[RPBE] LaTaP2Cl2 in R-3m: volume of the conventional unit cell (hexagonal axes, 18 atoms) = 432.1 Å³, volume per atom = 24.01 Å³
[PET-OMat-S (machine-learned potential)] Mn3Co4 in R-3m: volume of the conventional unit cell (hexagonal axes) = 216.3 Å³, number of formula units Z = 3
[PBEsol] Li2Br3 in R-3c: volume of the conventional unit cell (hexagonal axes, Z = 6) = 673.7 Å³
[PBEsol] AgMnF4 in P-43m: volume of the conventional unit cell = 104.7 Å³, number of atoms in the cell = 6
[r²SCAN+rVV10] CaCoN in P42/mmc: volume of the conventional unit cell = 88.38 Å³, number of atoms in the cell = 6
[rev-vdW-DF2] (SF3)(BF4) in P213: volume of the conventional unit cell = 692.3 Å³, number of atoms in the cell = 36, volume per atom = 19.23 Å³
[r²SCAN+U] Mo3O5 in P-1: volume of the conventional unit cell = 201.8 Å³, number of atoms in the cell = 16, volume per atom = 12.61 Å³
[HSE06] CaNi4SiP2 in P4/mmm: volume of the conventional unit cell (Z = 1) = 106.1 Å³